DFT results

Formula & Symmetry & Case & Functional & Remark & Result \\
\hline
aktashite (Cu₆Hg₃As₄S₁₂) & - & Va_{As}, 9b position, fractional coordinates 0.17, 0.12, 0.99, optimal growth conditions for forming the defect & r2SCAN with HSE06 band edges & - & defect formation energy of the +1 charge state for E_F at the valence band edge 1.50 eV; defect formation energy of the -1 charge state for E_F at the valence band edge 1.80 eV; defect formation energy of the -2 charge state for E_F at the valence band edge 2.76 eV; defect formation energy of the -3 charge state for E_F at the valence band edge 4.04 eV \\
In₉SnBi₂ & No. 123 & - & DFT-LDA & - & calculated band gap E_g 0.00 eV \\
Fm-3m NaF(100) on P63mc AlN(10-10) & - & - & r2SCAN+rVV10 with HSE06 band edges & - & valence band offset (film relative to the substrate) -4.68 eV; conduction band offset (film relative to the substrate) -1.49 eV \\
V₂PtN & No. 194 & - & r2SCAN meta-GGA & - & g(E_F) 0.64 per eV per atom \\
Sc₅Se₂ & No. 15 & - & r2SCAN meta-GGA & - & ε_2^inter(0.5 eV) 54; ε_2^inter(0.75 eV) 37; ε_2^inter(1 eV) 26; ε_2^inter(1.25 eV) 21; ε_2^inter(1.5 eV) 16; ε_2^inter(2 eV) 12 \\
KLaSn₂O₆ & No. 121 & (001) in-plane biaxial strain of -2% & r2SCAN meta-GGA & - & calculated band gap E_g 2.72 eV \\
MgCN₂ & No. 62 & - & HSE06+BSE & - & binding energy of the first direct exciton 1.252 eV; excitation energy of the lowest-lying bright excitonic state 4.949 eV; 589 nm refractive index with excitonic contributions included 1.905 \\
Cs2LiRuCl6 & P-3m1 & - & HSE06 hybrid DFT & - & calculated band gap E_g 2.10 eV \\
MgZrO₃ & No. 161 & - & r2SCAN meta-GGA & - & shear modulus μ 89 GPa; Young's modulus (Y) 226 GPa \\
La₂CoNiSe₆ & No. 148 & - & r2SCAN meta-GGA & - & DOS near E_F (about ±0.2 eV) 0.546 states/eV per atom \\
Sr₃Ga₃Ge₂TaO₁₄ & No. 150 & (0001) in-plane biaxial strain of +3% & r2SCAN meta-GGA & doubtful & harmonic average of the effective mass of holes over crystal directions 3.052 m_e \\
CrRuFeAl & No. 216 & - & PBEsol+SOC & - & magnetic moment per atom 0.24 μB per atom \\